formula	space group	theory	min. optical phonon freq. at Γ (imag. as negative) [1/cm]
Y2Pt2In	Immm	GGA-PBEsol	69.71